Calculated properties

Crystal; Space group; Theory; Result
Nb2NiSi2; P4/mbm; PBEsol; "DOS near E_F (about ±0.2 eV) 0.581 states/eV per atom; Voigt–Reuss–Hill shear modulus 100.6 GPa; Young's modulus (Voigt–Reuss–Hill average) 259.2 GPa; c11 308.5 GPa; c12 120.1 GPa; c13 179.4 GPa"
orthorhombic strontium zirconate (001)/beryllium telluride (110) interface; -; r²SCAN+rVV10 with HSE06 band edges; "VBO (film relative to the substrate) -3.51 eV; CBO (film relative to the substrate) -0.589 eV"